{"compound": "CaZn2Sc11S10", "space_group": "P4/nmm", "method": "r2SCAN meta-GGA", "volume of the unit cell (48 atoms) [Å³]": 887.0}
{"compound": "Nb3N", "space_group": "Cmcm", "method": "r2SCAN meta-GGA", "volume of the unit cell (Z = 4) [Å³]": 239.8}
{"compound": "CuAlBi", "space_group": "P63mc", "method": "PET-OMAD-S (machine-learned potential)", "volume of the unit cell [Å³]": 126.9, "number of formula units Z": 2}
{"compound": "Co2NiPd11Sb2", "space_group": "I4/mmm", "method": "DFT (PBEsol)", "volume of the unit cell (32 atoms) [Å³]": 465.9}